First-principles data

SnNb in P2<sub>1</sub>3 | HSE06 hybrid DFT | unit cell volume 159.2 Å³ | number of atoms in the cell 8 | volume per atom 19.90 Å³
OsBaSbO<sub>6</sub> in P312 | SevenNet-0 (machine-learned potential) | unit cell volume (Z = 1) 145.8 Å³ | volume per atom 16.20 Å³
MoSnO<sub>4</sub>F<sub>2</sub> in P-1 | r2SCAN+rVV10 | volume of the conventional unit cell (16 atoms) 208.2 Å³
zeta′-SnAu<sub>5</sub> | DFT (PBEsol) | unit cell volume (hexagonal axes, Z = 3) 325.0 Å³
CaPb2O2Cl2 in C2/m | rVV10 | volume of the conventional unit cell (Z = 2) 320.6 Å³
Cd<sub>2</sub>PbF<sub>6</sub> in I4/mmm | PET-MAD-S 1.6 (machine-learned potential) | unit-cell volume (Z = 2) 257.7 Å³
tetragonal NiPr<sub>2</sub>O<sub>4</sub> in I4/mmm | r2SCAN+U | cell volume 184.4 Å³ | number of atoms in the cell 14
Eu3Rh2H12 in P-3m1 | r2SCAN meta-GGA | unit cell volume 187.2 Å³ | number of atoms in the cell 17
rock salt InTe | r2SCAN meta-GGA | unit-cell volume 241.8 Å³ | number of atoms in the cell 8
PbZnLiNaSe<sub>4</sub> in Pc | vdW-DF3-opt2 | cell volume V (16 atoms) 443.5 Å³
NbTaC<sub>2</sub> in P-6 | PET-OMAD-S (machine-learned potential) | conventional cell volume 143.8 Å³ | number of atoms in the cell 12
K2Ba5Nb8O26 in Immm | r2SCAN meta-GGA | unit-cell volume 1228 Å³ | number of formula units Z 2